DFT results

| Crystal | Space group | Case | Method | Result |
|---|---|---|---|---|
| Ir3Co | I4/mmm | +1% uniaxial strain along [001] | PBEsol+DMFT | Sommerfeld coefficient 15.440 mJ/(mol K²) |
| Ca2Ga2Se2S3 | P-3m1 | - | r2SCAN+rVV10 | phonon entropy at 50 K 26.1 J/(mol K); phonon entropy at 100 K 88.2 J/(mol K); phonon entropy at 200 K 199.8 J/(mol K); phonon entropy at 298 K 279.0 J/(mol K); phonon entropy at 600 K 428.4 J/(mol K); phonon entropy at 1000 K 541.8 J/(mol K) |
| V8Al7 | P42/mnm | - | r2SCAN | energy of cohesion 4.40 eV per atom; DOS(EF) 0.70 per eV per atom; unenhanced Sommerfeld coefficient γ 24.8 mJ/(mol K²); density 4.60 g/cc |
| GaAlTe3 | R3c | - | r2SCAN | softest optical mode frequency at q = 0 (negative if unstable) 52.42 cm-1; isotropically averaged linear thermal expansion coefficient (TEC) at 300 K 14.23 ×10⁻⁶ K⁻¹; Gruneisen gamma at 300 K 1.640; heat capacity Cp at 300 K 122.65 J/(mol K); third-law entropy at 298.15 K 203.70 J/(mol K) |